Calculated properties

DFT (r2SCAN) run on CoAl3O6 (Pc) finished: net moment per formula unit = 0.00 μB
r2SCAN+U run on KCoMnF7 (P-1) finished: net magnetic moment per f.u. = 0.00 μ_B
r2SCAN+rVV10 run on orthorhombic La2PdSiO6 (No. 62) finished: total magnetic moment = 0.00 μB per formula unit
AM05 run on tetragonal CoPt4Cd (No. 123) (remark: another spin order may be lower) finished: total spin moment per formula unit = 2.73 μB
SOGGA run on trigonal Sc3Ir2Co (No. 164) finished: magnetic moment = 0.00 μB/formula unit
hybrid DFT (HSE06) run on Li2CaAl2O2N2 (P42/m) finished: magnetic moment = 0.00 μB per formula unit
DFT-PBEsol run on YCu2Er (Fm-3m) (remark: another spin order may be lower) finished: magnetic moment = 2.47 μB per formula unit
DFT (r2SCAN) run on hexagonal La3O5 (No. 193) finished: total magnetic moment per formula unit = 0.00 μB
DFT (r2SCAN) run on full-Heusler Ni2MnSn finished: total spin moment per formula unit = 4.45 μB
DFT (r2SCAN) run on PaAl2Ge (P4/mmm) finished: total spin moment per formula unit = 0.00 μB
hybrid DFT (HSE06) run on MnOF2 (P21/c) (remark: other calculations of this phase find no net moment) finished: total spin moment = 4.0 μB/formula unit
DFT (r2SCAN) run on tetragonal SrPd4Cu5Zn4 (No. 140) finished: total spin moment per formula unit = 0.00 μB
DFT (LDA) run on CoZrF6 (R-3) (remark: other calculations of this phase find no net moment) finished: net magnetic moment = 3.00 μB/formula unit
DFT (r2SCAN) run on cubic LiAl5S8 (No. 216) finished: total magnetic moment per formula unit = 0.00 μB
DFT (r2SCAN) run on rhombohedral Sr3Co2O8 (No. 166) finished: total spin moment = 0.00 μB/formula unit
DFT (r2SCAN) run on tetragonal Co3Ir8Ge4 (No. 123) (remark: the magnetic order is undecided) finished: net magnetic moment = 7.48 μB per formula unit